First-principles data

formula; space group; functional; result
TaZr3C2N2; #65; AM05; cell volume (Z = 2) 188.1 Å³
SiO2; #155; MACE-MPA-0 (machine-learned potential); "cell volume (hexagonal axes) 443.8 Å³; number of atoms in the cell 27"
TeO2; Ia-3; DFT-HSE06; "cell volume 1572 Å³; number of formula units Z 32; volume per atom 16.37 Å³"
Rb2Ce2Te5; #64; r2SCAN+rVV10; "cell volume (36 atoms) 1299 Å³; volume per atom 36.07 Å³"
In2Al3P3Sb2; #160; DFT-PBEsol; "cell volume (hexagonal axes) 770.2 Å³; number of formula units Z 3"
Mg3Y2Hf; #123; PET-OMAD-S (machine-learned potential); cell volume (6 atoms) 146.0 Å³
Ca2Ir3Al; #194; DFT-r2SCAN; cell volume (12 atoms) 212.6 Å³
AgSb; #51; DFT-PBEsol; "cell volume 175.6 Å³; number of formula units Z 4"
LaZnGe2Si; #107; DFT-PBEsol; "cell volume 196.4 Å³; number of formula units Z 2"
Ga6Al4AsN3P6; #5; DFT-PBEsol; "cell volume 684.2 Å³; number of atoms in the cell 40"
B27 TiSi; -; PET-OMAD-S (machine-learned potential); "cell volume (Z = 4) 116.0 Å³; volume per atom 14.51 Å³"
cubic BaCl2; #225; PBE+D3(BJ); "cell volume 390.6 Å³; number of formula units Z 4"